Calculated properties

At the PET-MAD-S 1.6+D3(BJ) (machine-learned potential) level, hexagonal cadmium sulfide shows a conventional cell volume (Z = 2) of 99.88 Å³ and a volume per atom of 24.97 Å³.
According to DFT (PBEsol), LiZrP8 (#2) has a conventional cell volume (Z = 1) of 187.1 Å³.
According to r2SCAN+rVV10, 1T-CrTe2 (P-3m1) has a conventional cell volume of 77.97 Å³ and a number of atoms in the cell of 3.
According to DFT (PBEsol), L11 CuNi (#166) has a conventional cell volume (hexagonal axes, 6 atoms) of 64.55 Å³.
At the PBE+U level, Rb3PtVO4 (#63) shows a conventional cell volume (36 atoms) of 731.2 Å³.
At the r2SCAN+D3(BJ) level, C8H8Fe2N8O4S2 (#2) shows a conventional cell volume (Z = 1) of 388.5 Å³.
At the PET-OMAD-S+D3(BJ) (machine-learned potential) level, CaZnBr4 (C2/m) shows a conventional cell volume (12 atoms) of 315.4 Å³.
According to RPBE, NaLiBa6N2 (#187) has a conventional cell volume (10 atoms) of 415.2 Å³.
At the PET-MAD-S 1.6 (machine-learned potential) level, MgHgIrCu3 (#160) shows a conventional cell volume (hexagonal axes) of 264.2 Å³ and a number of formula units Z of 3.
At the r2SCAN meta-GGA level, delafossite copper scandium oxide (#166) shows a conventional cell volume (hexagonal axes) of 152.5 Å³, a number of atoms in the cell of 12 and a volume per atom of 12.71 Å³.
At the HSE06 hybrid DFT level, Fr2MoCuI6 (Fm-3m) (remark: not the ground state) shows a conventional cell volume (Z = 4) of 1552 Å³.
At the r2SCAN+rVV10 level, Na2MgSn (P63/mmc) shows a conventional cell volume (Z = 2) of 217.8 Å³.